First-principles data

Hg6Pb2Se4Te3S [No. 42]
functional: r²SCAN
calculated minimum direct energy gap: 0.498 eV

CrSr2N3 [No. 2], Sr vacancy defect, Wyckoff position 2i (0.34, 0.56, 0.3), at the chemical potential limit that most favours the defect
functional: r2SCAN with HSE06 band edges
remark: further charges may be stable
energy of formation for net charge -2 with the electron chemical potential at the VBM: 3.93 eV

In4Au2Nd [No. 62]
functional: r²SCAN
bare conduction-electron plasma energy Ep: 3.23 eV
minimum unscreened plasma energy over polarizations: 2.50 eV
energy of the lowest-lying plasmon: 11.75 eV
quasi-static Q_LSPR (−ε1/ε2) at 633 nm: 0.05
solar absorptance of an opaque sample: 36 %
T_vis of a 10 nm film: 13 %

In3GaAl2As6 [Cm]
functional: r²SCAN
a: 13.80 Å
unit-cell edge length b: 4.156 Å
c: 11.79 Å

Ta2MnF12 [No. 2]
functional: HSE
calculated band gap of the monolayer: 5.60 eV

SnInRh3Se2 [No. 166]
functional: HSE
calculated energy gap including spin-orbit interaction: 0.00 eV

Hf3ZrO8 [P-1], interstitial Zr
functional: HSE
(+1/0) charge transition level above the VBM: 4.43 eV
(+1/0) charge transition level below the CBM: 1.08 eV
(0/-1) charge transition level above the VBM: 5.19 eV
(0/-1) charge transition level below the CBM: 0.32 eV
(-1/-2) charge transition level above the VBM: 5.23 eV
(-1/-2) charge transition level below the CBM: 0.28 eV

C2H3ClCu2N4S [No. 15]
functional: r2SCAN+rVV10
splitting of the top two valence bands: 0.00 eV

BaMnSi2S6 [C2/c]
functional: r²SCAN
sulfur 3p band centre (filled states only, valence band top at zero): -2.70 eV

ZrRuSi on a silicon (110) substrate
functional: r2SCAN with HSE06 band edges
remark: this method failed its lab check
electron barrier height: 0.31 eV
hole barrier height: 0.81 eV

AgLa3N3 [No. 123]
functional: GGA-PBEsol
softest optical mode frequency at q = 0 (negative if unstable): 88.75 1/cm

chalcopyrite BeSiAs2 [No. 122], Cr incorporated on the Be sublattice
functional: r2SCAN with HSE06 band edges
(+1/0) charge transition level above the VBM: 0.49 eV
(+1/0) charge transition level below the CBM: 1.17 eV
(0/-1) charge transition level above the VBM: 1.27 eV
(0/-1) charge transition level below the CBM: 0.39 eV

RuTeSe [No. 43]
functional: r2SCAN shifted to the HSE06 gap
refractive index along the a axis at 589 nm: 5.08
refractive index along the b axis at 589 nm: 5.31
refractive index n in the crystallographic c direction at λ = 589 nm: 4.50

FeCoSr4O8 [No. 65]
functional: r2SCAN+U
energy above the convex hull: 0.0 meV per atom
mass per unit volume: 5.35 g/cm3

AlGaFe [No. 47], (001) face, top layer a half-occupied layer of Al, then FeGa
functional: r²SCAN
work function: 4.5 eV

C12H10Cl2N2 [P-1]
functional: r2SCAN+rVV10
energy above the convex hull: 288 meV per atom
energy of cohesion: 4.99 eV per atom
mass per unit volume: 1.64 g/cm3

ordered Ta0.5Nb0.5W2 [No. 12]
functional: r²SCAN
remark: metallic, and in good metals electrons carry most of the heat
K/μ: 2.18
longitudinal wave speed cL: 5.10 km s⁻¹
transverse wave speed cT: 2.72 km s⁻¹
Debye velocity: 3.04 km s⁻¹
T_Debye: 355 K
minimum lattice thermal conductivity κ_min: 0.90 W/mK

MgSi2B12 [No. 62], B vacancy defect, Wyckoff 4c, x = 0.35, y = 0.25, z = 0.35, in the chemical potential limit that most favors the defect
functional: r2SCAN with HSE06 band edges
energy of formation for net charge +1 with the electron chemical potential at the VBM: 2.46 eV
energy of formation for net charge 0 with the electron chemical potential at the VBM: 3.37 eV
energy of formation for net charge -1 with the electron chemical potential at the VBM: 4.94 eV
energy of formation for net charge -2 with the electron chemical potential at the VBM: 7.06 eV
energy of formation for net charge -3 with the electron chemical potential at the VBM: 9.89 eV

ordered ZnSe0.5S0.5 [No. 115], Ce incorporated on the Zn sublattice
functional: r2SCAN with HSE06 band edges
emission FWHM at 300 K for hole capture in charge state 0: 0.28 eV

AlScTeO6 [No. 163]
functional: r²SCAN
specific heat at constant volume at 298 K: 0.525 J/g·K

InTm2Na3Se6 [No. 12], Tm antisite on the Na site, 4g site at (0, 0.33, 0), under growth conditions most favorable to the defect
functional: r2SCAN+rVV10 with HSE06 band edges
remark: further charges may be stable
ΔHf (EF = E_VBM + Eg/2): 0.15 eV

TiPt4 [P4/mmm]
functional: r²SCAN
elastic shear modulus: 103 GPa
E: 273 GPa
Poisson's coefficient ν: 0.32
mass per unit volume: 18.2 g/cm3
modulus of hydrostatic compression: 256 GPa
AU: 0.33

LaRh2Zn5 [Immm], (010) surface, 11.2 Å film
functional: HSEsol
remark: doubtful: it includes the strain energy of another functional's geometry
surface energy σ: 1.2 J m-2

C4H8N16O2 [No. 2]
functional: r2SCAN+rVV10
effective hole mass 23° away from the [011] direction: 3.4 m_0
effective hole mass 15° away from the [01−1] direction: 12 m_0